Formula; Space group; System; Method; Sommerfeld constant [mJ/(mol K²)]; experiment
Ni2Au2Co; I4mm; in the CoPd2Ni2 lattice; PBEsol+DMFT; 81.40; -
VTe3; Cmcm; P = 1 GPa; PBEsol+DMFT; 5.808; -
V3NbY4Si4; I-42m; -; PBEsol+DMFT; 44.96; -
VHfS4; P-3m1; -; PBEsol+DMFT; 33.636; -
W5V3; Im-3m; -; PBEsol+DMFT; 10.480; -
NiCo2Ru; Cm; (010) biaxial strain, ε = +4.5%; PBEsol+DMFT; 47.68; -
Cu2Co7Y3; R-3m; -; PBEsol+DMFT; 110.02; -
Pd2HfMg; Cmmm; -; PBEsol+DMFT; 5.484; -
Ni2Pt5Co2Pd; P2/m; -; PBEsol+DMFT; 126.4; -
Ti3Ta3Ge2; R32; superlattice, 1/1 stacking; PBEsol+DMFT; 27.192; -
Nb3Os; P4/mmm; -; PBEsol+DMFT; 4.924; -
VP4; C2/c; -; PBEsol+DMFT; 8.930; -
NiCu2Ir; I4/mmm; (100) biaxial strain, ε = -0.8%; PBEsol+DMFT; 23.072; -
NiSiP2; P-4m2; (001) biaxial strain, ε = +1%; PBEsol+DMFT; 5.100; -
Al4Pt3Ni3Co2; Pm; P = 5 GPa; PBEsol+DMFT; 38.60; -
Pd2CaGeP; Fmm2; -; PBEsol+DMFT; 4.300; -
CuAuCo; P3m1; (11-20) biaxial strain, ε = +3%; PBEsol+DMFT; 106.83; -
SnTiO; P3m1; in the HfSnO lattice; PBEsol+DMFT; 7.869; -
Ir6CrTa; P4/mmm; -; PBEsol+DMFT; 30.528; -
niobium carbide (NbC); Cmcm; -; PBEsol+DMFT; 1.762; NbC (Fm-3m): Sommerfeld coefficient 2.6 mJ/(mol K²) (low-temperature specific heat)
Cu2CrSe4; Fmm2; -; PBEsol+DMFT; 1.225; -
Mo2STe3; P3m1; +3% biaxial strain in the (0001) plane; PBEsol+DMFT; 1.452; -
Hf2MoCN2; Imm2; -; PBEsol+DMFT; 5.502; -
VNbHf2N4; P-1; P-1-type order, 60% pairs of dissimilar atoms; PBEsol+DMFT; 4.632; -
Mn2Mo2VTaGe2; P-4m2; superlattice, 2/2 stacking; PBEsol+DMFT; 42.160; -
NiAs-type MoN; P63/mmc; -; PBEsol+DMFT; 2.426; -
CuCo; R-3m; (11-20) surface plane, film 3.7 angstroms in thickness; PBEsol+DMFT; 68.32; -
Ru2La2NaCs3O12; P-4m2; -; PBEsol+DMFT; 46.06; -
dititanium nitride (Ti2N); P6_3/mmc; -; PBEsol+DMFT; 9.183; -
NbZrTa2Si2; Fmm2; -; PBEsol+DMFT; 9.546; -
Zr3TiC2Sn2; P3m1; -; PBEsol+DMFT; 10.640; -
TiB; Cmcm; -; PBEsol+DMFT; 2.694; TiB (Pnma): Sommerfeld coefficient 2.96 mJ/(mol K²)